DFT results

We ran r²SCAN+rVV10 on Rb2Hg3Se4 (Ibam) and found that its calculated band gap Eg is 1.59 eV. When tetragonal Ba2RhPt3As4 (P-4m2) is calculated with r2SCAN, the V/N is 20.9 Å^3/atom. When Hf3PtSe8 (P-3m1) (-1.5% biaxial strain in the (0001) plane) is calculated with r²SCAN+D3(BJ), the perpendicular strain ε⊥ along the (0001) normal is 0.945 %. We ran WC on Cu7S5SeTe (R3m) and found that its electronic density of states near the Fermi level (within about 0.4 eV) is 0.764 states/eV per atom.